Simulation summary

Q: What does r²SCAN give for AgZn2AlSe4 in I-42m (at 300 K)?
A: The lattice thermal conductivity along the a axis within a single 100 nm grain is 1.9 W m-1 K-1, the κL along b in a single 100 nm grain is 1.9 W m-1 K-1 and the κL ∥ c (within one 100 nm grain) is 1.5 W m-1 K-1.

Task: estimate the r²SCAN result for Cu3NbSeS3 in R3m (at 300 K).
Answer: lattice thermal conductivity along the a axis within a single 100 nm grain 2.5 W m-1 K-1, κL along b in a single 100 nm grain 2.5 W m-1 K-1 and κL ∥ c (within one 100 nm grain) 2.7 W m-1 K-1

Task: estimate the r2SCAN+U result for rhombohedral CaNiPd₃O₈ in R3̄m, No. 166 (at 600 K).
Answer: lattice thermal conductivity along the a axis within a single 100 nm grain 8.4 W m-1 K-1, κL along b in a single 100 nm grain 8.4 W m-1 K-1 and κL ∥ c (within one 100 nm grain) 1.6 W m-1 K-1

Q: What does r²SCAN give for trigonal CaBiSbO₆ in P3̄1c, No. 163 (at 600 K)?
A: The lattice thermal conductivity along the a axis within a single 100 nm grain is 3.4 W m-1 K-1, the κL along b in a single 100 nm grain is 3.4 W m-1 K-1 and the κL ∥ c (within one 100 nm grain) is 1.5 W m-1 K-1.

Q: What does r2SCAN+rVV10 give for InGeTe3 in P-31m (at 600 K)?
A: The lattice thermal conductivity along the a axis within a single 100 nm grain is 0.94 W m-1 K-1, the κL along b in a single 100 nm grain is 0.94 W m-1 K-1 and the κL ∥ c (within one 100 nm grain) is 0.28 W m-1 K-1.

Task: estimate the r2SCAN+rVV10 result for rhombohedral Sr₃US₆ in R3̄c, No. 167 (at 600 K).
Answer: lattice thermal conductivity along the a axis within a single 100 nm grain 0.91 W m-1 K-1, κL along b in a single 100 nm grain 0.91 W m-1 K-1 and κL ∥ c (within one 100 nm grain) 0.64 W m-1 K-1

Task: estimate the r²SCAN result for orthorhombic CaGa₂S₄ in Fddd, No. 70 (at 600 K).
Answer: lattice thermal conductivity along the a axis within a single 100 nm grain 1.3 W m-1 K-1, κL along b in a single 100 nm grain 1.1 W m-1 K-1 and κL ∥ c (within one 100 nm grain) 0.69 W m-1 K-1

Task: estimate the r2SCAN+U result for triclinic Fe₁₄O₁₅ in P1̄, No. 2 (at 600 K).
Answer: lattice thermal conductivity along the a axis within a single 100 nm grain 2.6 W m-1 K-1, κL along b in a single 100 nm grain 2.7 W m-1 K-1 and κL ∥ c (within one 100 nm grain) 2.6 W m-1 K-1

Q: What does r2SCAN+rVV10 give for monoclinic Y₄GeTe₄ in C2/m, No. 12 (at 600 K)?
A: The lattice thermal conductivity along the a axis within a single 100 nm grain is 1.2 W m-1 K-1, the κL along b in a single 100 nm grain is 2.3 W m-1 K-1 and the κL ∥ c (within one 100 nm grain) is 1.3 W m-1 K-1.

Task: estimate the r2SCAN+rVV10 result for orthorhombic AuF₂ in Cmce, No. 64 (at 300 K).
Answer: lattice thermal conductivity along the a axis within a single 100 nm grain 4.9 W m-1 K-1, κL along b in a single 100 nm grain 0.89 W m-1 K-1 and κL ∥ c (within one 100 nm grain) 3.4 W m-1 K-1

Q: What does r²SCAN give for YNb3S6 in P63/mcm (at 600 K)?
A: The lattice thermal conductivity along the a axis within a single 100 nm grain is 4.7 W m-1 K-1, the κL along b in a single 100 nm grain is 4.7 W m-1 K-1 and the κL ∥ c (within one 100 nm grain) is 2.0 W m-1 K-1.

Task: estimate the r2SCAN+rVV10 result for triclinic As₂OS₂ in P1, No. 1 (at 300 K).
Answer: lattice thermal conductivity along the a axis within a single 100 nm grain 1.5 W m-1 K-1, κL along b in a single 100 nm grain 0.89 W m-1 K-1 and κL ∥ c (within one 100 nm grain) 1.6 W m-1 K-1

Q: What does r2SCAN+rVV10 give for CsHoS2 in R-3m (at 600 K)?
A: The lattice thermal conductivity along the a axis within a single 100 nm grain is 1.7 W m-1 K-1, the κL along b in a single 100 nm grain is 1.7 W m-1 K-1 and the κL ∥ c (within one 100 nm grain) is 1.0 W m-1 K-1.

Q: What does r²SCAN give for orthorhombic CdSeO₄ in Pmn2₁, No. 31 (at 300 K)?
A: The lattice thermal conductivity along the a axis within a single 100 nm grain is 1.3 W m-1 K-1, the κL along b in a single 100 nm grain is 1.4 W m-1 K-1 and the κL ∥ c (within one 100 nm grain) is 1.5 W m-1 K-1.

Task: estimate the r²SCAN result for ZnCoON in P4/nmm (at 300 K).
Answer: lattice thermal conductivity along the a axis within a single 100 nm grain 12 W m-1 K-1, κL along b in a single 100 nm grain 12 W m-1 K-1 and κL ∥ c (within one 100 nm grain) 5.2 W m-1 K-1

Q: What does r2SCAN+rVV10 give for rhombohedral ZnInAsTe in R3m, No. 160 (at 300 K)?
A: The lattice thermal conductivity along the a axis within a single 100 nm grain is 5.6 W m-1 K-1, the κL along b in a single 100 nm grain is 5.6 W m-1 K-1 and the κL ∥ c (within one 100 nm grain) is 4.3 W m-1 K-1.